| formula | space group | method | result |
|---|---|---|---|
| tetragonal intermetallic NiPdCu6 | P4/mmm | DFT-r2SCAN | imaginary dielectric function ε2 (interband only) at 3 eV 9.2; imaginary dielectric function ε2 (interband only) at 5 eV 6.0 |
| cubic Ba2GeO6Sc | Fm-3m | DFT-r2SCAN | imaginary dielectric function ε2 (interband only) at 0.5 eV 4.6; imaginary dielectric function ε2 (interband only) at 0.75 eV 2.4; imaginary dielectric function ε2 (interband only) at 1 eV 0.47; imaginary dielectric function ε2 (interband only) at 1.25 eV 0.23; imaginary dielectric function ε2 (interband only) at 1.5 eV 0.44; imaginary dielectric function ε2 (interband only) at 2 eV 0.63 |